First-principles data

We ran r2SCAN meta-GGA on trigonal YCuZnSb2 in P3m1 and found that its cell volume (Z = 1) is 118.5 Å³.

We ran MACE-MPA-0 (machine-learned potential) on PdTeSe in P213 and found that its cell volume is 270.8 Å³ and its number of formula units Z is 4.

We ran PET-OMat-S (machine-learned potential) on tetragonal CrRh2 in I4/mmm and found that its cell volume is 79.62 Å³ and its number of atoms in the cell is 6.

We ran r2SCAN meta-GGA on tetragonal Zr2Co in I4/mcm and found that its cell volume is 221.2 Å³ and its number of formula units Z is 4.

When trigonal Hf3ZrNb2N6 in P-3m1 is calculated with DFT (PBEsol), the cell volume (12 atoms) is 134.0 Å³ and the volume per atom is 11.16 Å³.

We ran PET-MAD-S 1.6 (machine-learned potential) on orthorhombic HfTi2ZrO8 in Amm2 and found that its cell volume (24 atoms) is 253.6 Å³.

When SrMgC4 in Cmmm is calculated with r2SCAN meta-GGA, the cell volume is 204.5 Å³ and the number of formula units Z is 2.

When ZnSiN2 in Pmc21 is calculated with r2SCAN meta-GGA, the cell volume (Z = 2) is 82.00 Å³.